{"formula": "chalcopyrite zinc tin arsenide", "sg": "I-42d, No. 122", "case": "conduction electrons", "xc": "HSE06 with spin–orbit coupling", "absolute Seebeck coefficient S(T = 300 K) at doping level N = 1e+18 cm⁻³ [uV/K]": -132, "absolute Seebeck coefficient S(T = 300 K) at doping level N = 1e+19 cm⁻³ [uV/K]": -41}
{"formula": "Li2Si", "sg": "R-3m, No. 166", "case": "hole transport", "xc": "HSE06 with spin–orbit coupling", "absolute Seebeck coefficient S(T = 300 K) at doping level N = 1e+18 cm⁻³ [uV/K]": -3, "absolute Seebeck coefficient S(T = 300 K) at doping level N = 1e+19 cm⁻³ [uV/K]": -3, "absolute Seebeck coefficient S(T = 300 K) at doping level N = 1e+20 cm⁻³ [uV/K]": -3, "absolute Seebeck coefficient S(T = 300 K) at doping level N = 1e+21 cm⁻³ [uV/K]": -3}
{"formula": "silicon dioxide", "sg": "P2_1/c, No. 14", "case": "conduction electrons", "xc": "HSE06 with spin–orbit coupling", "absolute Seebeck coefficient S(T = 300 K) at doping level N = 1e+18 cm⁻³ [uV/K]": -413, "absolute Seebeck coefficient S(T = 300 K) at doping level N = 1e+19 cm⁻³ [uV/K]": -221, "absolute Seebeck coefficient S(T = 300 K) at doping level N = 1e+20 cm⁻³ [uV/K]": -72}
{"formula": "K2SO4", "sg": "Pnma", "case": "electrons", "xc": "HSE06 with spin–orbit coupling", "absolute Seebeck coefficient S(T = 300 K) at doping level N = 1e+18 cm⁻³ [uV/K]": -407, "absolute Seebeck coefficient S(T = 300 K) at doping level N = 1e+19 cm⁻³ [uV/K]": -216, "absolute Seebeck coefficient S(T = 300 K) at doping level N = 1e+20 cm⁻³ [uV/K]": -69}
{"formula": "chalcopyrite AGSe", "case": "conduction electrons", "xc": "HSE06 with spin–orbit coupling", "absolute Seebeck coefficient S(T = 300 K) at doping level N = 1e+18 cm⁻³ [uV/K]": -228, "absolute Seebeck coefficient S(T = 300 K) at doping level N = 1e+19 cm⁻³ [uV/K]": -80, "absolute Seebeck coefficient S(T = 300 K) at doping level N = 1e+20 cm⁻³ [uV/K]": -22}
{"formula": "Mg2C", "sg": "Fm-3m", "case": "holes", "xc": "HSE06 with spin–orbit coupling", "absolute Seebeck coefficient S(T = 300 K) at doping level N = 1e+18 cm⁻³ [uV/K]": 684, "absolute Seebeck coefficient S(T = 300 K) at doping level N = 1e+19 cm⁻³ [uV/K]": 486, "absolute Seebeck coefficient S(T = 300 K) at doping level N = 1e+20 cm⁻³ [uV/K]": 289, "absolute Seebeck coefficient S(T = 300 K) at doping level N = 1e+21 cm⁻³ [uV/K]": 108}
{"formula": "Bi2LaLi3", "sg": "P-3m1, No. 164", "case": "conduction electrons", "xc": "HSE06 with spin–orbit coupling", "absolute Seebeck coefficient S(T = 300 K) at doping level N = 1e+18 cm⁻³ [uV/K]": -20, "absolute Seebeck coefficient S(T = 300 K) at doping level N = 1e+19 cm⁻³ [uV/K]": -23, "absolute Seebeck coefficient S(T = 300 K) at doping level N = 1e+20 cm⁻³ [uV/K]": -41, "absolute Seebeck coefficient S(T = 300 K) at doping level N = 1e+21 cm⁻³ [uV/K]": -40}
{"formula": "Ba2HfS4", "sg": "I4/mmm, No. 139", "case": "conduction electrons", "xc": "r2SCAN with spin–orbit coupling", "absolute Seebeck coefficient S(T = 300 K) at doping level N = 1e+18 cm⁻³ [uV/K]": -448, "absolute Seebeck coefficient S(T = 300 K) at doping level N = 1e+19 cm⁻³ [uV/K]": -251, "absolute Seebeck coefficient S(T = 300 K) at doping level N = 1e+20 cm⁻³ [uV/K]": -69}
{"formula": "CdHg2S2Se", "sg": "Cmc2_1, No. 36", "case": "conduction electrons", "xc": "r2SCAN with spin–orbit coupling", "remark": "The undoped crystal's own electrons and holes change the coefficient by 10 μV/K or more up to 10¹⁸ per cm³ at 600 K and up to 10¹⁸ at 900 K, and the second set's often at heavier doping and lower temperature too. Those values hang on the gap, and on giving electrons and holes the same relaxation time. r2SCAN usually makes a gap too narrow. HSE06 gives these bands a gap of 0.79 eV", "absolute Seebeck coefficient S(T = 300 K) at doping level N = 1e+18 cm⁻³ [uV/K]": -127, "absolute Seebeck coefficient S(T = 300 K) at doping level N = 1e+19 cm⁻³ [uV/K]": -45}
{"formula": "AlCY", "sg": "Cmcm, No. 63", "case": "hole transport", "xc": "r2SCAN with spin–orbit coupling", "remark": "The undoped crystal's own electrons and holes change the coefficient by 10 μV/K or more up to 10²¹ per cm³ at 300 K, up to 10²¹ at 600 K and up to 10²¹ at 900 K, and the second set's often at heavier doping and lower temperature too. Those values, of which some even have their sign reversed, hang on the overlap, and on giving electrons and holes the same relaxation time. r2SCAN can close a real gap. HSE06 gives these bands no gap", "absolute Seebeck coefficient S(T = 300 K) at doping level N = 1e+18 cm⁻³ [uV/K]": -9, "absolute Seebeck coefficient S(T = 300 K) at doping level N = 1e+19 cm⁻³ [uV/K]": -9, "absolute Seebeck coefficient S(T = 300 K) at doping level N = 1e+20 cm⁻³ [uV/K]": -10, "absolute Seebeck coefficient S(T = 300 K) at doping level N = 1e+21 cm⁻³ [uV/K]": -2}
{"formula": "BiKO2", "sg": "C2/c, No. 15", "case": "conduction electrons", "xc": "r2SCAN with spin–orbit coupling", "absolute Seebeck coefficient S(T = 300 K) at doping level N = 1e+18 cm⁻³ [uV/K]": -457, "absolute Seebeck coefficient S(T = 300 K) at doping level N = 1e+19 cm⁻³ [uV/K]": -262, "absolute Seebeck coefficient S(T = 300 K) at doping level N = 1e+20 cm⁻³ [uV/K]": -95, "absolute Seebeck coefficient S(T = 300 K) at doping level N = 1e+21 cm⁻³ [uV/K]": -22}
{"formula": "thortveitite-type scandium pyrogermanate", "case": "hole transport", "xc": "r2SCAN with spin–orbit coupling", "remark": "The holes are so heavy that they may hop rather than move in bands, which the calculation assumes", "absolute Seebeck coefficient S(T = 300 K) at doping level N = 1e+18 cm⁻³ [uV/K]": 789, "absolute Seebeck coefficient S(T = 300 K) at doping level N = 1e+19 cm⁻³ [uV/K]": 591, "absolute Seebeck coefficient S(T = 300 K) at doping level N = 1e+20 cm⁻³ [uV/K]": 393, "absolute Seebeck coefficient S(T = 300 K) at doping level N = 1e+21 cm⁻³ [uV/K]": 198}